Computed values

DFT-HSE06 gives Ti6C3S2 (C2/m) an enthalpy of formation of -1.20 eV atom⁻¹.
PET-MAD-S 1.6 (machine-learned potential) gives Nb2CSi (Pmm2) an enthalpy of formation of -0.28 eV atom⁻¹.
MS2 predicts that CsCdAuS2 (Cmme) has an enthalpy of formation of -0.73 eV atom⁻¹.
PET-OMat-S (machine-learned potential) gives Ti2VSi3 (Amm2) an enthalpy of formation of -0.49 eV atom⁻¹.
vdW-DF3-opt2 gives Rh2TiSn (I4/mmm) an enthalpy of formation of -0.73 eV atom⁻¹.
DFT-PBEsol predicts that ZrGeTe (P4/nmm) has an enthalpy of formation of -0.88 eV atom⁻¹.
r2SCAN+U predicts that Mn2Fe3Cr(PO4)6 (P1) has an enthalpy of formation of -2.24 eV atom⁻¹.
DFT-r2SCAN gives MgLaCu2 (P63/mmc) an enthalpy of formation of -0.15 eV atom⁻¹.
BEEF-vdW predicts that Hf3Au3Zn3Al2Ga (P-1) (remark: doubtful: it includes the strain energy of another functional's geometry) has an enthalpy of formation of -0.33 eV atom⁻¹.
WC predicts that NaCuSe (P63/mmc) has an enthalpy of formation of -0.59 eV atom⁻¹.
r2SCAN+U gives Sr2Cr3O8 (P-1) an enthalpy of formation of -2.49 eV atom⁻¹.
rev-vdW-DF2 gives Heusler ZrNi2Ga (Fm-3m) an enthalpy of formation of -0.57 eV atom⁻¹.
DFT-r2SCAN predicts that CaYMg2Au4 (R-3m) has an enthalpy of formation of -0.74 eV atom⁻¹.
DFT-r2SCAN predicts that HfPt5P (P4/mmm) has an enthalpy of formation of -0.86 eV atom⁻¹.
DFT-r2SCAN gives SrMg9Au2 (I41/amd) an enthalpy of formation of -0.31 eV atom⁻¹.
r2SCAN+rVV10 gives RbKVSeS2 (C2/m) an enthalpy of formation of -1.34 eV atom⁻¹.